Calculated properties

| crystal | space group | theory | result |
|---|---|---|---|
| NaAgTe | P4/nmm | a learned potential, quasi-harmonic to first order, on a structure that the potential relaxed and DFT didn't | average linear thermal expansion coefficient at 300 K (machine-learning potential) 29.7 10⁻⁶/K; MLIP-predicted mode-averaged Gruneisen parameter at T = 300 K 1.81; α_V K_T (300 K, ML potential) 2.93 MPa/K; a-axis CTE at 300 K (MLIP) 38.0 10⁻⁶/K; MLIP-predicted axial thermal expansion coefficient α_b at 300 K 38.0 10⁻⁶/K; α_c (300 K, MLIP) 13.0 10⁻⁶/K |
| KAu3S2 | P63mc | HSEsol | theoretical energy band gap 2.86 eV |
| Pd2ZrS4 | I41/a | DFT-r2SCAN | shear modulus of elasticity 38 GPa; E-modulus 103 GPa |
| HfWMoC2 | R3m | DFT-r2SCAN | D_calc 12.67 g/cm³; avg. NN distance r_NN 2.153 Å; a-axis lattice constant 3.155 Å; unit-cell parameter c 21.99 Å; mean Hf-site bond distance (CN = 3) 2.231 Å |